NaCaF3 (sodium calcium fluoride) [Pm-3m, #221] by MS2 -> conventional cell volume 85.67 Å³, number of atoms in the cell 5, volume per atom 17.13 Å³